r²SCAN gives Ba5Pd2Ga (I4/mcm) a mean Bader charge on barium atoms of 0.97 e, a mean Bader charge on palladium atoms of -1.44 e and a mean Bader charge on gallium atoms of -1.99 e.
r2SCAN+rVV10 gives CaLa2YAs4 (P2/m) a mean Bader charge on calcium atoms of 1.43 e, a mean Bader charge on lanthanum atoms of 1.66 e, a mean Bader charge on yttrium atoms of 1.83 e and a mean Bader charge on arsenic atoms of -1.64 e.
r²SCAN gives Hf4NbPd3 (P4/mmm) a mean Bader charge on hafnium atoms of 1.30 e, a mean Bader charge on niobium atoms of -0.56 e and a mean Bader charge on palladium atoms of -1.54 e.
r2SCAN+rVV10 predicts that PtIrTe6 (R-3) has a mean Bader charge on platinum atoms of -0.50 e, a mean Bader charge on iridium atoms of -0.44 e and a mean Bader charge on tellurium atoms of 0.16 e.
r²SCAN gives Sr2Pt3Al9 (Cmcm) a mean Bader charge on strontium atoms of 1.20 e, a mean Bader charge on platinum atoms of -4.36 e and a mean Bader charge on aluminum atoms of 1.19 e.
r²SCAN predicts that SmRh2Ge2 (I4/mmm) has a mean Bader charge on samarium atoms of 1.62 e, a mean Bader charge on rhodium atoms of -0.66 e and a mean Bader charge on germanium atoms of -0.15 e.
r²SCAN predicts that Ca8Au2N3 (C2/m) has a mean Bader charge on calcium atoms of 1.34 e, a mean Bader charge on gold atoms of -2.26 e and a mean Bader charge on nitrogen atoms of -2.08 e.
r2SCAN+rVV10 predicts that LiCa2PuTe4 (P2/m) has a mean Bader charge on lithium atoms of 0.91 e, a mean Bader charge on calcium atoms of 1.47 e, a mean Bader charge on plutonium atoms of 1.62 e and a mean Bader charge on tellurium atoms of -1.37 e.
r²SCAN predicts that TlMgRuF6 (Cm) has a mean Bader charge on thallium atoms of 0.90 e, a mean Bader charge on magnesium atoms of 1.80 e, a mean Bader charge on ruthenium atoms of 1.82 e and a mean Bader charge on fluorine atoms of -0.75 e.
r²SCAN gives Ti3TaFe2 (P4/mmm) a mean Bader charge on titanium atoms of 1.16 e, a mean Bader charge on tantalum atoms of -0.78 e and a mean Bader charge on iron atoms of -1.36 e.
r²SCAN predicts that Fe2Co3Pt2 (C2/m) has a mean Bader charge on iron atoms of 0.50 e, a mean Bader charge on cobalt atoms of 0.25 e and a mean Bader charge on platinum atoms of -0.87 e.
r²SCAN gives Hf3Ti7Ga3Sb3 (P-62m) a mean Bader charge on hafnium atoms of 0.92 e, a mean Bader charge on titanium atoms of 1.04 e, a mean Bader charge on gallium atoms of -1.59 e and a mean Bader charge on antimony atoms of -1.76 e.
r2SCAN+rVV10 gives C11H19ClNNbOSi (P-1) a mean Bader charge on nitrogen atoms of -1.19 e, a mean Bader charge on hydrogen atoms of 0.03 e, a mean Bader charge on niobium atoms of 2.34 e, a mean Bader charge on silicon atoms of 3.05 e, a mean Bader charge on carbon atoms of -0.25 e and a mean Bader charge on oxygen atoms of -1.44 e.
r²SCAN predicts that Ni5Pt (P-62m) has a mean Bader charge on nickel atoms of 0.13 e and a mean Bader charge on platinum atoms of -0.67 e.
r2SCAN+rVV10 gives C14S4F8 (P2_1/c) a mean Bader charge on carbon atoms of 0.30 e, a mean Bader charge on sulfur atoms of 0.27 e and a mean Bader charge on fluorine atoms of -0.66 e.
r2SCAN+rVV10 predicts that C4H6ClCuN10 (P2/c) has a mean Bader charge on copper atoms of 0.88 e, a mean Bader charge on carbon atoms of 0.95 e, a mean Bader charge on nitrogen atoms of -0.46 e, a mean Bader charge on hydrogen atoms of 0.10 e and a mean Bader charge on chlorine atoms of -0.69 e.
r2SCAN+rVV10 gives C16H16ClNO2S (P-1) a mean Bader charge on carbon atoms of 0.02 e, a mean Bader charge on hydrogen atoms of 0.09 e, a mean Bader charge on oxygen atoms of -1.38 e, a mean Bader charge on nitrogen atoms of -1.34 e, a mean Bader charge on sulfur atoms of 2.63 e and a mean Bader charge on chlorine atoms of -0.25 e.
r2SCAN+rVV10 predicts that C10H7ClO (Pna2_1) has a mean Bader charge on carbon atoms of 0.05 e, a mean Bader charge on hydrogen atoms of 0.15 e, a mean Bader charge on oxygen atoms of -1.22 e and a mean Bader charge on chlorine atoms of -0.27 e.
r²SCAN predicts that MoNiRh2 (Pmmn) has a mean Bader charge on molybdenum atoms of 0.98 e, a mean Bader charge on nickel atoms of -0.08 e and a mean Bader charge on rhodium atoms of -0.45 e.
r2SCAN+rVV10 gives phosphonium bromide (PH4Br) (P4/nmm) a mean Bader charge on phosphorus atoms of 2.57 e, a mean Bader charge on hydrogen atoms of -0.47 e and a mean Bader charge on bromine atoms of -0.69 e.
r2SCAN+rVV10 predicts that C19H17Cl2PPd (P-1) has a mean Bader charge on palladium atoms of 0.42 e, a mean Bader charge on carbon atoms of -0.13 e, a mean Bader charge on phosphorus atoms of 2.02 e, a mean Bader charge on hydrogen atoms of 0.07 e and a mean Bader charge on chlorine atoms of -0.50 e.
r2SCAN+rVV10 gives CrBrF6 (P2_1) a mean Bader charge on chromium atoms of 2.07 e, a mean Bader charge on bromine atoms of 1.60 e and a mean Bader charge on fluorine atoms of -0.61 e.
r²SCAN predicts that cadmium tetrathiocyanatomercurate(II) (HgCd(SCN)4) (I-4) has a mean Bader charge on mercury atoms of 0.65 e, a mean Bader charge on cadmium atoms of 1.40 e, a mean Bader charge on carbon atoms of 0.61 e, a mean Bader charge on nitrogen atoms of -1.40 e and a mean Bader charge on sulfur atoms of 0.28 e.
r²SCAN predicts that NiIrSn4 (P4/mmm) has a mean Bader charge on nickel atoms of -0.57 e, a mean Bader charge on iridium atoms of -1.33 e and a mean Bader charge on tin atoms of 0.48 e.